First-principles data

Fd-3m MgRh2O4(100) on Pbam PbZrO3(001) / r2SCAN+rVV10 with HSE06 band edges / hole barrier from MgRh₂O₄ into PbZrO₃ -0.71 eV / electron barrier from PbZrO₃ into MgRh₂O₄ -1.13 eV
Y2Co2B2CN (space group P4mm) / DFT (r2SCAN) / mean-field estimate of the ordering temperature 283 K / θCW 211 K / bandwidth of spin-wave excitations 496 meV
CaNi2O4 (space group P2/c) / r2SCAN+U / phonon contribution to the Helmholtz free energy (T = 50 K) 69 meV per atom / phonon contribution to the Helmholtz free energy (T = 100 K) 69 meV per atom / phonon contribution to the Helmholtz free energy (T = 200 K) 62 meV per atom / phonon contribution to the Helmholtz free energy (T = 298 K) 48 meV per atom / phonon contribution to the Helmholtz free energy (T = 600 K) -29 meV per atom / phonon contribution to the Helmholtz free energy (T = 1000 K) -187 meV per atom
WIr (space group P4/mmm, tetragonal) / DFT (r2SCAN) / interband ε2 at 3 eV 24 / interband ε2 at 5 eV 16
TiN on CdS(0001) / DFT (r2SCAN) / interfacial energy 0.49 J m⁻²
Sn₄Te₃S (space group Pmn2₁, orthorhombic) / DFT (r2SCAN) / r²SCAN bandgap excluding SOC 0.21 eV
Bi₂TeSeCl₂ (space group P3m1, trigonal) / r2SCAN+rVV10 / average QTAIM atomic volume of Bi 24.4 Å³ / average QTAIM atomic volume of Te 40.9 Å³ / average QTAIM atomic volume of Se 34.7 Å³ / average QTAIM atomic volume of Cl 31.7 Å³
NiAs-type CrSb (space group P63/mmc) / DFT (PBEsol) / plasma energy ħω_p per spin 1.7 eV / single-spin density of states at the Fermi energy 0.17 per eV per atom / λep in each spin channel 0.19 / transport e-ph coupling strength for each spin direction 0.22
SrCaW₂O₈ (space group I4̄, tetragonal) / hybrid DFT (HSE06) / calculated direct band gap 5.893 eV / direction-averaged hole mass mh (harmonic mean) 2.319 m_0
alpha-cristobalite GeO2 (space group P41212) / evGW0@r2SCAN / calculated VBM–CBM gap 6.7 eV; vs experiment: GeO2 (rutile, P42/mnm): band gap = 4.6 eV
Sr₂Ca₂As₂O (space group I4/mmm, tetragonal) / DFT (r2SCAN) / net spin moment 0.0 Bohr magnetons per atom
aluminum yttrium silicon boron oxynitride glass (Al₀.₄₇Y₀.₂₆Si₀.₁₄B₀.₁₃O₀.₉₂N₀.₄₃₃) / r2SCAN+rVV10 (remark: a learned potential made the glass) / harmonic cV at 100 K 0.208 J/(g K) / harmonic cV at 150 K 0.339 J/(g K) / harmonic cV at 200 K 0.451 J/(g K) / harmonic cV at 250 K 0.542 J/(g K) / harmonic cV at 300 K 0.615 J/(g K) / harmonic cV at 400 K 0.718 J/(g K)
molybdomenite (PbSeO₃), electrons / r2SCAN + SOC / peak τ-scaled power factor σS²/τ at 600 K under the constraint abs(S) ≥ 100 μV K⁻¹ 10 ×10¹⁰ W/(m K² s)
Pt₉In₂Bi (space group P4/mmm, tetragonal) / DFT (r2SCAN) / electric field gradient Vzz at In -0.47 ×10²¹ V/m² / In quadrupolar asymmetry parameter ηQ 0.00 / magnitude of e²qQ/h at the In site 8.70 MHz / highest pure quadrupole resonance frequency of indium 1.45 MHz / electric field gradient Vzz at Bi 7.08 ×10²¹ V/m² / Bi quadrupolar asymmetry parameter ηQ 0.00
Sc4TiPd5 (space group P4/mmm) / DFT (r2SCAN) / shear modulus G 34.3 GPa / E 94.5 GPa / Poisson's ratio ν 0.38 / theoretical density 7.23 g/cm3 / bulk modulus 126 GPa / elastic anisotropy index Aᵁ 0.50
CsBaAsSe4 (space group P21/m) / r2SCAN+rVV10 / magnitude of e²qQ/h at the Ba site 39.8 MHz / highest pure quadrupole resonance frequency of barium 20.0 MHz / electric field gradient Vzz at As 2.84 ×10²¹ V/m² / As quadrupolar asymmetry parameter ηQ 0.29 / magnitude of e²qQ/h at the As site 21.4 MHz / highest pure quadrupole resonance frequency of arsenic 10.8 MHz
Ti₃VS₈ (space group R3̄m, rhombohedral) / r2SCAN+rVV10 / plasma frequency 1.56 eV / square root of the mean-square Fermi velocity 2.34 ×10⁵ m/s / bulk resistivity × electron mean free path 51.2 ×10⁻¹⁶ Ω m² / ħω_p,min 0.14 eV / maximum plasma frequency 1.91 eV / electrical resistivity times electron mean free path (ρ·λ) for transport along the best axis 34.3 ×10⁻¹⁶ Ω m²
AsPO₅ (space group P2₁2₁2₁, orthorhombic), at 600 K / DFT (r2SCAN) / median phonon mean free path for heat conduction 14 nm / median phonon group velocity (heat-carrying modes) 4.0 km/s / median lifetime of the phonons responsible for heat conduction 4.0 ps
BaCuSn (space group P4/nmm, tetragonal) / DFT (r2SCAN) / density of states within about 0.2 eV of the Fermi energy 0.575 states/eV per atom
Ca₃Cu₄Sb₄ (space group P3̄m1, trigonal) / DFT (r2SCAN) / plasma frequency 3.13 eV / square root of the mean-square Fermi velocity 5.41 ×10⁵ m/s / bulk resistivity × electron mean free path 28.7 ×10⁻¹⁶ Ω m² / ħω_p,min 1.01 eV / maximum plasma frequency 3.77 eV / electrical resistivity times electron mean free path (ρ·λ) for transport along the best axis 20.0 ×10⁻¹⁶ Ω m²
Zr₄FeRh (space group I422, tetragonal) / DFT (r2SCAN) / g(EF) 0.98 per eV per atom
Cs₆BaBr₈ (space group R3̄, rhombohedral) / r2SCAN+rVV10 / heat of formation -2.1 eV atom⁻¹
Zr₂NiPt₉ (space group P4/mmm, tetragonal) / DFT (r2SCAN) / DOS at the Fermi level (SOC included) 0.66 per eV per atom / E_coh (SOC) 5.92 eV atom⁻¹
Na2TiGeO5 (space group P4/nmm), holes / r2SCAN + SOC / thermoelectric power at 900 K and a carrier density of 1e+18 cm⁻³ 771 uV/K / thermoelectric power at 900 K and a carrier density of 1e+19 cm⁻³ 572 uV/K / thermoelectric power at 900 K and a carrier density of 1e+20 cm⁻³ 374 uV/K / thermoelectric power at 900 K and a carrier density of 1e+21 cm⁻³ 175 uV/K
CuFeRh2O5 (space group P-6m2) / r2SCAN+U / largest local moment 3.69 μB / min(E_non-FM) − EFM -295 meV per magnetic atom
K11Cd2Sb5 (space group P-1) / r2SCAN+rVV10 shifted to the HSE06 gap / n(589 nm) at 14° from c 3.07 / 589 nm refractive index along an indicatrix axis inclined at 27° to b 3.21 / refractive index n for 589 nm light polarised nearly normal to the b–c plane 3.48
hexagonal GaTe (space group P63/mmc), electrons / r2SCAN + SOC (remark: The undoped crystal's own electrons and holes change the coefficient by 10 μV/K or more up to 10¹⁸ per cm³ at 600 K and up to 10¹⁹ at 900 K, and the second set's often at heavier doping and lower temperature too. Those values hang on the gap, and on giving electrons and holes the same relaxation time. r2SCAN usually makes a gap too narrow. HSE06 gives these bands a gap of 0.78 eV) / thermoelectric power at 600 K and a carrier density of 1e+18 cm⁻³ -426 uV/K / thermoelectric power at 600 K and a carrier density of 1e+19 cm⁻³ -323 uV/K / thermoelectric power at 600 K and a carrier density of 1e+20 cm⁻³ -146 uV/K
Y₆AlBi₂ (space group P6̄2m, hexagonal) / r2SCAN+rVV10 / magnitude of e²qQ/h at the Bi site 41.1 MHz / highest pure quadrupole resonance frequency of bismuth 6.86 MHz
C₁₂H₁₄Cl₂N₂Sn (space group P2₁/c, monoclinic) / r2SCAN+rVV10 / shear modulus G 9.5 GPa / E 24.2 GPa / Poisson's ratio ν 0.27 / theoretical density 1.87 g/cm3 / bulk modulus 11.8 GPa / elastic anisotropy index Aᵁ 8.4
CsYMgSe3 (space group Cmcm) / G0W0 from r2SCAN / calculated G0W0 band gap 4.21 eV
NbW₄ (space group R3̄m, rhombohedral), (101̄0)-oriented surface / DFT (r2SCAN) / work function 4.1 eV
spinel MgMn₂O₄ (space group I4₁/amd, tetragonal) / hybrid DFT (HSE06) / calculated VBM–CBM gap 3.2 eV